compound; symmetry; system; method; result
FeMoGe; F4̄3m; -; DFT (r2SCAN); "mean net atomic charge of Mo from Bader analysis 0.73 e; mean net atomic charge of Fe from Bader analysis -0.45 e; mean net atomic charge of Ge from Bader analysis -0.29 e"
SmCsGeSe₄; P2₁2₁2₁; -; PBE0; formation energy per atom -1.35 eV atom⁻¹
CsHIF₇; P1̄; -; DFT (r2SCAN); "electron m* at 14° relative to [011] 5.9 m_e; effective mass of electrons at an angle of 24° to the normal of the (100) plane 8.2 m_e; electron m* at 3° relative to [111̄] 10 m_e"
MnVTe4; P2/m; -; r²SCAN+rVV10; "per-atom electron population of the occupied Te(5p) states 4.4; band center ε_5p − EF of occupied Te states -2.72 eV"
Zn₂AuAgBa; Imm2; -; DFT (r2SCAN); "mean net atomic charge of Ba from Bader analysis 1.30 e; mean net atomic charge of Ag from Bader analysis -0.32 e; mean net atomic charge of Au from Bader analysis -0.94 e; mean net atomic charge of Zn from Bader analysis -0.02 e"
HfAg₃Cl₈; C222; -; r²SCAN+rVV10; "mean net atomic charge of Ag from Bader analysis 0.72 e; mean net atomic charge of Hf from Bader analysis 2.50 e; mean net atomic charge of Cl from Bader analysis -0.58 e"
CoRh3As4S4; R3; -; rSCAN; calculated energy gap 1.16 eV
MoO₅Te; P2₁/c; -; hybrid DFT (HSE06); calculated energy gap 3.91 eV
CdCu₂SiTe₂Se₂; Fmm2; at T = 600 K; r²SCAN+rVV10; "κL along a in a single 100 nm grain 1.1 W/mK; phonon thermal conductivity in the b direction inside one 100 nm grain 1.0 W/mK; lattice thermal conductivity κL of an individual 100 nm crystallite along the c axis 0.80 W/mK"
Ta2Co2Rh; P4/mbm; -; DFT (r2SCAN); "imaginary part of the interband dielectric function at 0.5 eV 71; imaginary part of the interband dielectric function at 0.75 eV 46; imaginary part of the interband dielectric function at 1 eV 32; imaginary part of the interband dielectric function at 1.25 eV 30; imaginary part of the interband dielectric function at 1.5 eV 31; imaginary part of the interband dielectric function at 2 eV 23"
BiSm; Fm3̄m; -; r²SCAN+rVV10; "real part of the dielectric constant at a wavelength of 633 nm 8.9; imaginary dielectric function ε2(633 nm) 12"
AgAuF5; P-1; -; DFT (r2SCAN); formation energy per atom -1.26 eV atom⁻¹